Calculated properties

ordered ZnTe0.75Se0.25 (P-43m) was studied in r2SCAN, where its electron-phonon coupling λ with 0.1 holes per atom in r2SCAN equals 0.28, its logarithmic mean energy of the phonons that couple with 0.1 holes per atom in r2SCAN equals 9.6 meV, its superconducting temperature by anisotropic theory with 0.1 holes per atom in r2SCAN equals 0.0 K and its superconducting temperature with 0.1 holes per atom in r2SCAN equals 0.0 K.